DFT results

- Cr6C in #12: r²SCAN ρ 7.36 g/cc, decomposition energy (negative if stable) 222 meV/atom, atomization energy per atom 3.86 eV per atom, DOS at EF 0.67 per eV per atom
- sulvanite-type Cu3TaSe4 in P-43m: r²SCAN ρ 6.29 g/cc, decomposition energy (negative if stable) -91 meV/atom, atomization energy per atom 4.31 eV per atom
- FeCoZrGa amorphous alloy (atomic ratio Fe:Co:Zr:Ga = 59:21:13:7): r²SCAN (remark: a learned potential made the glass) mass density 7.73 g/cc
- LiVS2 in R3m: PBEsol ρ 3.63 g/cc, decomposition energy (negative if stable) 16 meV/atom
- GaSbSeTe2 in #8: rVV10 ρ 5.560 g/cc, average nearest-neighbor distance ⟨dNN⟩ 2.789 Å, average distance between Ga and its 6 nearest neighbours 3.153 Å
- a-In17.1Zn13.4Sn10.2O59.3: r²SCAN+rVV10 (remark: a learned potential made the glass) mass density 6.515 g/cc, Young's modulus 108.984 GPa, average cation coordination number 5.272, mean bond length 2.088 Å, formation energy per atom -1.717 eV per atom
- Mo6Nb8O7 in #123: HSEsol ρ 8.66 g/cc, decomposition energy (negative if stable) 55 meV/atom
- Pt5CrNb in #8: r²SCAN ρ 17.34 g/cc, decomposition energy (negative if stable) 51 meV/atom, atomization energy per atom 6.01 eV per atom, DOS at EF 0.61 per eV per atom
- Rh4Sr2Sb3As in #115: r²SCAN ρ 7.97 g/cc
- BePt6RhTiSi in #65: r²SCAN ρ 15.76 g/cc, decomposition energy (negative if stable) 49 meV/atom, atomization energy per atom 6.01 eV per atom, DOS at EF 0.49 per eV per atom
- Ru2NbSc in #216: r²SCAN ρ 8.87 g/cc, decomposition energy (negative if stable) 564 meV/atom, atomization energy per atom 5.79 eV per atom, DOS at EF 0.83 per eV per atom
- CrTeI in #109: r²SCAN+rVV10 ρ 5.78 g/cc, decomposition energy (negative if stable) 6 meV/atom, atomization energy per atom 3.11 eV per atom
- amorphous Si76Zr15Al9 oxide: r²SCAN+rVV10 (remark: a learned potential made the glass) mass density 2.658 g/cc, Young's modulus 68.245 GPa, average cation coordination number 4.193, mean bond length 1.707 Å, formation energy per atom -3.050 eV per atom
- VPt2O6 in #12: r²SCAN+U ρ 8.99 g/cc, decomposition energy (negative if stable) 41 meV/atom
- Mg5Si6 in #12, spin-restricted: r²SCAN ρ 2.44 g/cc, atomization energy per atom 3.25 eV per atom, DOS at EF 0.318 per eV per atom
- CoYFeB amorphous alloy (atomic ratio Co:Y:Fe:B = 45:18:10:27): r²SCAN (remark: a learned potential made the glass) mass density 6.70 g/cc